Calculated properties

ScNiPt4Ga2 [P4/mmm] / r2SCAN / sizes of spin moments (with spin-orbit coupling, Ni) 0.09 μB / net spin moment (with spin-orbit coupling) 0.09 μB per formula unit